DFT results

Task: estimate the r2SCAN result for CaPt2Sn4 (Pnma).
Answer: plasma frequency 3.30 eV, Fermi-surface rms average of vF 4.61 ×10⁵ m/s, ρ0 × λ 23.6 ×10⁻¹⁶ Ω m², lowest plasma frequency ωp 2.81 eV, largest intraband plasma frequency 3.88 eV and resistivity–mean free path product along the best axis 17.9 ×10⁻¹⁶ Ω m²

Task: estimate the PBEsol result for K2Li4PSb (#25).
Answer: lowest optical-branch frequency at the BZ center (negative for an imaginary mode) 62.44 1/cm

Task: estimate the r2SCAN+rVV10 with HSE06 band edges result for W(110) on SrF2(111) (fluorite structure).
Answer: electron barrier height 3.06 eV

Q: What does r2SCAN give for NaSr3TaO6 (#167)?
A: The Ta 5d PDOS per atom integrated over occupied states is 2.4, the normalized first moment of the occupied Ta 5d projected density of states about the VBM is -3.02 eV, the O 2p PDOS per atom integrated over occupied states is 5.2 and the normalized first moment of the occupied O 2p projected density of states about the VBM is -1.48 eV.

Q: What does r2SCAN give for BaLaCuS2Se (Cmcm) (+3% biaxial strain in the (100) plane)?
A: The atomic volume is 28.0 A^3/atom.

Q: What does r2SCAN give for Lu4Co2Sn5 (#12)?
A: The atomic volume is 22.1 A^3/atom.

Task: estimate the r2SCAN+rVV10 result for C2H8NCl (P21/m).
Answer: conduction-band effective mass 0.87 m_0

Q: What does revPBE+D3 give for mercuric sulfate (#31)?
A: The heat of formation is -0.97 eV/atom.
In the lab, it shows a formation enthalpy of -707.5 kJ/mol (298 K).

Q: What does r2SCAN give for Mg4RhPt (#12)?
A: The heat of formation is -0.55 eV/atom.

Q: What does r2SCAN give for NpOF (#59)?
A: The energy above the ground-state hull is 0.0 meV/atom, the cohesive energy is 6.53 eV/atom, the density is 9.76 g/cc and the DFT+SOC formation energy is -3.757 eV/atom.

Task: estimate the r2SCAN+rVV10 result for BaAcAlS4 (#11).
Answer: heat of formation -2.16 eV/atom

Task: estimate the r2SCAN result for Hf3Ru4Sn (#47).
Answer: theoretical electronic band gap 0.00 eV

Task: estimate the HSE06+BSE result for SiSSe (#46) (+1% equibiaxial strain in (010)).
Answer: binding energy Eb of the lowest-energy direct exciton 1.090 eV and refractive index at 589 nm including excitonic effects 2.244

Q: What does a learned potential give for non-crystalline Al–Mg–La–Si–O (15.9 at.% Al, 13.4 at.% Mg, 8.8 at.% La, 3.8 at.% Si and 58.1 at.% O)?
A: The density is 3.828 g/cc, the atomic number density is 76.458 atoms/nm³ and the mean cation coordination number is 4.985.

Q: What does r2SCAN give for Sr6AlIr2O12 (#12) (600 K)?
A: The κL along a in a single 100 nm grain is 1.5 W/(m K), the grain-interior phonon thermal conductivity parallel to b at 100 nm grain size is 1.9 W/(m K) and the κL along c in a single 100 nm grain is 1.5 W/(m K).

Q: What does r2SCAN give for Ag2PdO2 (#71) (-1% equibiaxial strain in (010)) (remark: without LO-TO splitting)?
A: The maximum zone-center phonon frequency (no LO-TO splitting) is 480 1/cm.